| Crystal | Space group | Functional | Atomic volume [Å³ per atom] |
|---|---|---|---|
| cubic SnRhMnTi | F-43m | HISS+SOC | 14.5 |